Ce₃CI₅ (space group P1̄, no. 2) by r²SCAN+U → nearest-neighbour spacing d(C–C) 1.41 Å, minimum Ce–C interatomic distance 2.34 Å, minimum Ce–I interatomic distance 3.11 Å